Q: What does r2SCAN+rVV10 give for Np2MgCs2S6 (#12)?
A: The E_hull is 0.0 meV atom⁻¹, the cohesion energy is 4.64 eV per atom and the mass per unit volume is 4.79 g/cm3.

Task: estimate the r2SCAN+rVV10 result for La7PBr12 (#148).
Answer: E_hull 26 meV atom⁻¹, cohesion energy 4.61 eV per atom and mass per unit volume 4.75 g/cm3

Task: estimate the r2SCAN+U result for FeH2P2O7 (#15).
Answer: E_hull 0.0 meV atom⁻¹ and mass per unit volume 3.06 g/cm3

Q: What does r2SCAN+rVV10 give for C12H12N2O5SZn (#2)?
A: The E_hull is 204 meV atom⁻¹, the cohesion energy is 4.91 eV per atom and the mass per unit volume is 1.89 g/cm3.

Q: What does DFT-r2SCAN give for NaSc3H14P8O24 (#2)?
A: The E_hull is 0.0 meV atom⁻¹, the cohesion energy is 4.80 eV per atom and the mass per unit volume is 2.32 g/cm3.

Task: estimate the DFT-r2SCAN result for CaZnS2O8 (#147).
Answer: E_hull 55 meV atom⁻¹, cohesion energy 4.61 eV per atom and mass per unit volume 3.41 g/cm3

Task: estimate the r2SCAN+rVV10 result for BiRbGe2Cl8 (#2).
Answer: E_hull 63 meV atom⁻¹, cohesion energy 3.08 eV per atom, mass per unit volume 3.30 g/cm3 and formation energy per atom including spin-orbit coupling -1.206 eV per atom

Task: estimate the r2SCAN+rVV10 result for C20H40Ag2N2O6S8 (#2).
Answer: E_hull 229 meV atom⁻¹, cohesion energy 4.08 eV per atom and mass per unit volume 1.96 g/cm3

Task: estimate the DFT-r2SCAN result for Al2Zn3Se6 (#146).
Answer: E_hull 21 meV atom⁻¹, cohesion energy 3.35 eV per atom and mass per unit volume 4.56 g/cm3

Task: estimate the r2SCAN+U+rVV10 result for C10H16CoO10 (#2).
Answer: E_hull 147 meV atom⁻¹ and mass per unit volume 1.89 g/cm3

Task: estimate the r2SCAN+U result for Mn2Ca3O6 (#139).
Answer: E_hull 62 meV atom⁻¹ and mass per unit volume 4.06 g/cm3

Q: What does r2SCAN+U+rVV10 give for VTl2KCl6 (#148)?
A: The E_hull is 20 meV atom⁻¹, the mass per unit volume is 4.23 g/cm3 and the formation energy per atom including spin-orbit coupling is -1.487 eV per atom.

Q: What does r2SCAN+rVV10 give for PdCsCl3 (#72)?
A: The E_hull is 48 meV atom⁻¹, the cohesion energy is 3.22 eV per atom and the mass per unit volume is 3.86 g/cm3.

Task: estimate the r2SCAN+rVV10 result for RhPd2Cs2S4 (#69).
Answer: E_hull 32 meV atom⁻¹, cohesion energy 4.03 eV per atom and mass per unit volume 5.08 g/cm3

Task: estimate the r2SCAN+rVV10 result for FrCl (Pm-3m).
Answer: E_hull 0.0 meV atom⁻¹, mass per unit volume 5.91 g/cm3 and formation energy per atom including spin-orbit coupling -2.267 eV per atom

Q: What does r2SCAN+rVV10 give for Tl3NdSb2Se6 (C2/m) (remark: 4f levels left out)?
A: The E_hull is 8 meV atom⁻¹, the mass per unit volume is 7.04 g/cm3 and the formation energy per atom including spin-orbit coupling is -0.748 eV per atom.

Q: What does r2SCAN+U give for huntite-type YCr3B4O12?
A: The E_hull is 14 meV atom⁻¹ and the mass per unit volume is 4.11 g/cm3.

Q: What does r2SCAN+rVV10 give for SnAg2SrSe3S (#1)?
A: The E_hull is 19 meV atom⁻¹, the cohesion energy is 3.69 eV per atom, the mass per unit volume is 5.58 g/cm3 and the formation energy per atom including spin-orbit coupling is -0.816 eV per atom.

Q: What does r2SCAN+U give for KSrUBr6 (P-31c)?
A: The E_hull is 30 meV atom⁻¹ and the mass per unit volume is 3.88 g/cm3.

Task: estimate the DFT-r2SCAN result for IrBiY2O8 (#65).
Answer: E_hull 39 meV atom⁻¹, cohesion energy 5.49 eV per atom, mass per unit volume 7.15 g/cm3 and formation energy per atom including spin-orbit coupling -2.095 eV per atom

Q: What does r2SCAN+rVV10 give for ThAuNaSe3 (#63)?
A: The E_hull is 64 meV atom⁻¹, the cohesion energy is 4.58 eV per atom, the mass per unit volume is 7.43 g/cm3 and the formation energy per atom including spin-orbit coupling is -1.346 eV per atom.

Q: What does r2SCAN+rVV10 give for In5KSe8 (#12)?
A: The E_hull is 0.0 meV atom⁻¹, the cohesion energy is 3.36 eV per atom and the mass per unit volume is 5.46 g/cm3.

Task: estimate the DFT-r2SCAN result for TmHO (F-43m) (remark: 4f levels left out).
Answer: E_hull 0.0 meV atom⁻¹ and mass per unit volume 8.98 g/cm3

Task: estimate the r2SCAN+U result for RbK2PuBr6 (P21/c).
Answer: E_hull 25 meV atom⁻¹ and mass per unit volume 3.82 g/cm3